First-principles data

compound, symmetry, theory, crystallographic density D_x [g/cm³], energy relative to competing phases [meV per atom], atomization energy per atom [eV atom⁻¹], DOS at E_F [per eV per atom]
Pb3Mg5K2, I4/mmm, r²SCAN, 4.58, -27, 2.10, 0.34